Simulation summary

Within r²SCAN, Zr2CrCoIr2Al2 (P-4m2, no. 115) is found to have a NN Co–Al separation of 2.68 Å, a NN Ir–Al separation of 2.68 Å, a NN Zr–Co separation of 2.70 Å, a NN Zr–Ir separation of 2.70 Å and a NN Zr–Cr separation of 2.75 Å.
Within PET-OMat-S (machine-learned potential), Ni4Ag (R-3m, no. 166) is found to have an E_f of 0.2 eV/atom.
LaCu2GeP (P4/nmm, no. 129) was studied in r²SCAN, where its EFG tensor eigenvalue V_zz for La equals 4.30 ×10²¹ V/m², its La-site field-gradient asymmetry parameter equals 0.00, its absolute value of the nuclear quadrupole coupling constant of lanthanum equals 21.4 MHz, its highest-frequency La NQR line equals 4.59 MHz, its EFG tensor eigenvalue V_zz for Ge equals -14.3 ×10²¹ V/m² and its Ge-site field-gradient asymmetry parameter equals 0.00.
Ge_Si at the graded SiO2/Si(110) interface (1.59×10¹⁴ per cm²) was studied in r²SCAN (remark: an idealized interface; this method failed its lab check), where its segregation energy from bulk Si equals -0.11 eV and its upward shift of the SiO2 band edges relative to silicon caused by the dopant equals -0.03 eV.
Within r2SCAN shifted to the HSE06 gap, Ca2GeP2 (Cmc21, no. 36) is found to have a refractive index along the a axis at 589 nm of 4.20, a real part of the refractive index for E ∥ b at 589 nm of 4.06 and a real part of the refractive index for E ∥ c at 589 nm of 3.94.
TiTaW6 (P4/mmm) was studied in r²SCAN, where its DOS at E_F with SOC equals 0.52 per eV per atom and its cohesion energy calculated with SO coupling equals 7.28 eV/atom.
Ba4Mn3TiO12 (R-3m, no. 166) was studied in r2SCAN+U, where its EFG tensor eigenvalue V_zz for Ti equals 1.16 ×10²¹ V/m², its Ti-site field-gradient asymmetry parameter equals 0.00, its absolute value of the nuclear quadrupole coupling constant of titanium equals 6.96 MHz and its highest-frequency Ti NQR line equals 1.49 MHz.
Within r²SCAN, LaIrP (I41md, no. 109) is found to have a 3p-projected electron count per P site in the occupied bands of 3.6 and a mean energy of the filled phosphorus 3p states measured from the Fermi level of -4.00 eV.
Within HSE06+SOC, Sr3Al2P4 (C2/c, no. 15) is found to have a Seebeck coefficient S of the undoped material in its most conductive direction at 900 K of 588 uV/K, a Seebeck coefficient S of the undoped material at 900 K along the axis of second-highest conductivity of -260 uV/K and an intrinsic thermopower along the third most conductive direction at 900 K of -341 uV/K.
Rb2CdI2Cl2 (I4/mmm, no. 139) was studied in r2SCAN+rVV10 shifted to the HSE06 gap, where its photon energy hν at the 1 per micron onset of direct absorption equals 3.60 eV, its calculated onset–gap separation (E_onset − E_gap) equals 0.21 eV, its photon energy hν at the 10 per micron onset of direct absorption equals 4.52 eV, its absorption coefficient at 589 nm from direct transitions equals 0.00 per μm and its ideal solar cell efficiency η (thickness L = 0.5 μm, direct absorption) equals 1.1 %.
Within r2SCAN+rVV10 with HSE06 band edges, B2 TlCl(100) covered by monoclinic La2Si2O7(011) is found to have a valence-band offset (film minus the substrate) of -1.13 eV and a conduction-band offset (film minus the substrate) of 3.55 eV.
Ca2PbMgBr8 (P2/m) was studied in r2SCAN+SOC, where its energy separation of the spin-split valence bands equals 0.00 meV, its coefficient α of the SOC-induced valence-band spin splitting equals 0.00 eV Å, its SOC-induced conduction-band spin splitting equals 0.00 meV and its conduction band spin splitting parameter α_c equals 0.00 eV Å.
Ca5Ga2Sn (I4/mcm) was studied in r²SCAN, where its elastic modulus c11 equals 56.9 GPa, its elastic modulus c12 equals 21.2 GPa, its elastic modulus c13 equals 26.0 GPa, its elastic modulus c33 equals 43.6 GPa, its elastic modulus c44 equals 26.0 GPa and its elastic modulus c66 equals 34.5 GPa.
The (301) surface of Cs2NbI4F2 (I4/mmm) was studied in r2SCAN+rVV10, where its surface energy σ equals 0.2 J/m^2.
Within r²SCAN, Mg4Sb2O9 (P-3c1, no. 165) is found to have a compression modulus of 156 GPa.
Within HSE06, Ag3Rh2NpS6 (C2/m, no. 12) is found to have a calculated min. direct gap of 1.10 eV.
A (131) slab of Al5Si (Cmmm, no. 65) was studied in r²SCAN, where its WF equals 4.2 eV.
MgZrNi4 (F-43m, no. 216) was studied in r²SCAN, where its elastic shear modulus equals 77.5 GPa, its elastic modulus (E) equals 201 GPa, its lateral contraction ratio ν equals 0.30, its mass density equals 7.39 g cm⁻³, its modulus of hydrostatic compression equals 167 GPa and its universal elastic anisotropy (A_U) equals 0.28.
Tl2MnBr5 (Cm, no. 8) was studied in r2SCAN+U+rVV10, where its size of the spin moment per manganese atom with spin-orbit interaction included equals 3.98 μ_B and its net spin moment with SOC equals 4.01 μB per formula unit.
Within r2SCAN+SOC, VCoAs (Pnma, no. 62) is found to have a μ_orb of V (spins ∥ c) of -0.007 μ_B, a μ_orb of Co (spins ∥ c) of 0.017 μ_B, an orbital magnetic moment of vanadium with spins along the b axis of -0.007 μ_B and an orbital magnetic moment of cobalt with spins along the b axis of 0.013 μ_B.
Within r2SCAN+rVV10, RbTbCdTe3 (Cmcm, no. 63) (at 300 K) is found to have a phonon thermal conductivity along the a axis of 1.6 W/(m K), a lattice thermal conductivity along [010] of 0.39 W/(m K) and a κ_L along c of 0.99 W/(m K).
Within B3LYP, InAlAsSb (Pmm2, no. 25) is found to have a calculated bandgap energy of 0.8 eV.
VWCo6 (P-6m2, no. 187) was studied in r²SCAN, where its magnetic moment per atom equals 0.4 μ_B/atom.
Holes in RbGaCl4 (Pnma) was studied in r2SCAN+SOC (remark: The holes are so heavy that they may hop rather than move in bands, which the calculation assumes), where its S (300 K, doping 1e+18 cm⁻³) equals 725 uV/K, its S (300 K, doping 1e+19 cm⁻³) equals 526 uV/K, its S (300 K, doping 1e+20 cm⁻³) equals 328 uV/K and its S (300 K, doping 1e+21 cm⁻³) equals 132 uV/K.